DFT results

Crystal & Symmetry & Theory & Result \\
\hline
half-Heusler PtSnTi & #216 & revPBE+D3 & cell volume (Z = 4) 230.6 Å³ \\
InSSc$_2$ & #166 & r²SCAN+rVV10 & cell volume (hexagonal axes) 247.9 Å³; number of formula units Z 3 \\
zirconium disulphide & #225 & PBEsol & cell volume 237.2 Å³; number of atoms in the cell 12; volume per atom 19.76 Å³ \\
Ir$_2$Lu & #227 & HSE06+D3 & cell volume (24 atoms) 400.3 Å³; volume per atom 16.68 Å³ \\
Al$_3$Cu$_4$Ir$_3$ & #10 & PBEsol & cell volume (Z = 1) 134.5 Å³ \\
C$_3$Ta$_2$W & #71 & PBEsol & cell volume 128.3 Å³; number of formula units Z 2 \\
HgTe & Pnma & r²SCAN+D4 & cell volume (Z = 4) 267.8 Å³ \\
osarsite (AsOsS) & - & r²SCAN & cell volume (Z = 4) 199.2 Å³; volume per atom 16.60 Å³ \\
copper zinc silicon selenide & #121 & sX-LDA & cell volume (Z = 2) 336.1 Å³ \\
Lu3Pb7 & Cmmm & r²SCAN+SOC & cell volume (20 atoms) 548.8 Å³ \\
TiSn2S2Se4 & C2/m & rVV10 & cell volume 442.9 Å³; number of atoms in the cell 18 \\
rock-salt calcium monotelluride & - & LDA & cell volume 241.7 Å³; number of formula units Z 4 \\
InScYZn & #215 & r²SCAN & cell volume 360.4 Å³; number of formula units Z 4 \\
Bi2(SeO4)(TeO3)2 & C2/c & r²SCAN & cell volume (60 atoms) 933.6 Å³ \\
Hg4CdSe5 & I-4 & r²SCAN & cell volume 588.2 Å³; number of atoms in the cell 20 \\
CrPt6Sn & P4/mmm & PBEsol & cell volume (Z = 1) 121.8 Å³; volume per atom 15.22 Å³ \\
Ga$_4$HgRh$_5$ & #123 & r²SCAN & cell volume (10 atoms) 142.0 Å³ \\
Al$_2$Pd$_3$Sr & #191 & r²SCAN & cell volume (6 atoms) 110.8 Å³; volume per atom 18.46 Å³ \\
lithium manganese dioxide & #59 & r²SCAN+U & cell volume (Z = 2) 73.68 Å³ \\
AuRh3 & P-6m2 & PET-OMat-S (machine-learned potential) & cell volume (Z = 1) 60.47 Å³ \\
Ag$_6$Al$_3$Mg & #11 & r²SCAN & cell volume 333.2 Å³; number of atoms in the cell 20; volume per atom 16.66 Å³ \\
C$_{10}$H$_8$N$_2$S & #2 & LDA & cell volume 383.0 Å³; number of atoms in the cell 42 \\
MgS & P42/mnm & r²SCAN & cell volume 188.3 Å³; number of atoms in the cell 8 \\
LiAgSb2O6 & R32 & PBEsol & cell volume (hexagonal axes) 340.7 Å³; number of atoms in the cell 30; volume per atom 11.36 Å³ \\
Nowotny–Juza lithium zinc phosphide & - & r²SCAN & cell volume 185.8 Å³; number of atoms in the cell 12; volume per atom 15.48 Å³ \\
Pb2CdSnTe4 & R3m & PET-OMAD-S (machine-learned potential) & cell volume (hexagonal axes) 746.4 Å³; number of formula units Z 3 \\
Al$_4$P$_3$Sb & #8 & PBEsol & cell volume 357.9 Å³; number of formula units Z 2; volume per atom 22.37 Å³ \\
strontium carbonate & #40 & HSE06 & cell volume 288.0 Å³; number of atoms in the cell 20; volume per atom 14.40 Å³ \\
AlCuPdTi & #216 & r²SCAN & cell volume 227.7 Å³; number of atoms in the cell 16; volume per atom 14.23 Å³ \\
CuNbPtRh & #119 & PBEsol & cell volume 113.9 Å³; number of formula units Z 2; volume per atom 14.23 Å³ \\
cubic cadmium difluoride & - & PBEsol & cell volume 157.1 Å³; number of formula units Z 4; volume per atom 13.09 Å³ \\
AgAu$_2$In$_2$ & #164 & r²SCAN & cell volume (5 atoms) 106.1 Å³ \\